Computed values

Calculations on ordered CuIn0.5Al0.5Se0.5S1.5 in P1 (at 300 kelvin) with r2SCAN yield a phonon thermal conductivity in the a direction inside one 100 nm grain of 2.4 W/m-K, a lattice thermal conductivity along the b axis within a single 100 nm grain of 2.3 W/m-K and a grain-interior phonon thermal conductivity parallel to c at 100 nm grain size of 2.3 W/m-K.
Calculations on MgGa2SnN4 in I-42m (at 300 kelvin) with r2SCAN yield a phonon thermal conductivity in the a direction inside one 100 nm grain of 21 W/m-K, a lattice thermal conductivity along the b axis within a single 100 nm grain of 21 W/m-K and a grain-interior phonon thermal conductivity parallel to c at 100 nm grain size of 19 W/m-K.
With r²SCAN+U, we obtain for ZnFeRhO4 in Imma (at 300 K) a phonon thermal conductivity in the a direction inside one 100 nm grain of 11 W/m-K, a lattice thermal conductivity along the b axis within a single 100 nm grain of 13 W/m-K and a grain-interior phonon thermal conductivity parallel to c at 100 nm grain size of 8.7 W/m-K.
With r²SCAN+rVV10, we obtain for SrMg2Bi2 in P-3m1 (at 600 kelvin) a phonon thermal conductivity in the a direction inside one 100 nm grain of 2.0 W/m-K, a lattice thermal conductivity along the b axis within a single 100 nm grain of 2.0 W/m-K and a grain-interior phonon thermal conductivity parallel to c at 100 nm grain size of 1.8 W/m-K.
With r²SCAN+U, we obtain for VAs2O7 in P21 (at 600 kelvin) a phonon thermal conductivity in the a direction inside one 100 nm grain of 1.9 W/m-K, a lattice thermal conductivity along the b axis within a single 100 nm grain of 1.4 W/m-K and a grain-interior phonon thermal conductivity parallel to c at 100 nm grain size of 1.5 W/m-K.
With r2SCAN, we obtain for Ca3Cu2Zn2P4 in P-3m1 (at 600 kelvin) a phonon thermal conductivity in the a direction inside one 100 nm grain of 2.7 W/m-K, a lattice thermal conductivity along the b axis within a single 100 nm grain of 2.7 W/m-K and a grain-interior phonon thermal conductivity parallel to c at 100 nm grain size of 1.3 W/m-K.
Calculations on ordered In0.5GaAl0.5O3 in C2/c (at 300 kelvin) with r2SCAN yield a phonon thermal conductivity in the a direction inside one 100 nm grain of 4.8 W/m-K, a lattice thermal conductivity along the b axis within a single 100 nm grain of 6.3 W/m-K and a grain-interior phonon thermal conductivity parallel to c at 100 nm grain size of 8.1 W/m-K.
Calculations on Y2O3 in R-3c (at 600 K) with r2SCAN yield a phonon thermal conductivity in the a direction inside one 100 nm grain of 4.4 W/m-K, a lattice thermal conductivity along the b axis within a single 100 nm grain of 4.4 W/m-K and a grain-interior phonon thermal conductivity parallel to c at 100 nm grain size of 3.9 W/m-K.
With r2SCAN, we obtain for Hf2N2Se in P63/mmc (at 600 K) a phonon thermal conductivity in the a direction inside one 100 nm grain of 7.6 W/m-K, a lattice thermal conductivity along the b axis within a single 100 nm grain of 7.6 W/m-K and a grain-interior phonon thermal conductivity parallel to c at 100 nm grain size of 3.1 W/m-K.
With r²SCAN+U, we obtain for Mg2NiO3 in C2/m (at 300 K) a phonon thermal conductivity in the a direction inside one 100 nm grain of 14 W/m-K, a lattice thermal conductivity along the b axis within a single 100 nm grain of 12 W/m-K and a grain-interior phonon thermal conductivity parallel to c at 100 nm grain size of 12 W/m-K.
Calculations on HfS2 in P21/m (at 300 kelvin) with r2SCAN yield a phonon thermal conductivity in the a direction inside one 100 nm grain of 3.5 W/m-K, a lattice thermal conductivity along the b axis within a single 100 nm grain of 5.9 W/m-K and a grain-interior phonon thermal conductivity parallel to c at 100 nm grain size of 6.2 W/m-K.
With r²SCAN+rVV10, we obtain for CrTi2S6 in C2/m (at 300 K) (remark: metallic, and in good metals electrons carry most of the heat; the lattice part leaves out scattering by electrons, so may be too high) a phonon thermal conductivity in the a direction inside one 100 nm grain of 3.8 W/m-K, a lattice thermal conductivity along the b axis within a single 100 nm grain of 9.5 W/m-K and a grain-interior phonon thermal conductivity parallel to c at 100 nm grain size of 3.1 W/m-K.